formula & symmetry & functional & result \\
\hline
orthorhombic Mg3TeSe2 & Immm & r2SCAN+rVV10 & shear modulus 42 GPa; Young's modulus 102 GPa \\
Fm-3m TaC(100) on Fm-3m ZrN(100) & - & r2SCAN+rVV10 & work of separation 3.86 J/m²; shortest distance across 2.23 Å; contact potential 1.53 eV \\